DFT results

r2SCAN meta-GGA run on orthorhombic LaYSc2 (Cmmm, #65) finished: heat of formation = 0.09 eV per atom
optB88-vdW run on tetragonal VIr2Rh (P4/mmm, #123) finished: lowest zone-center optical phonon frequency (negative if imaginary) = 107.5 1/cm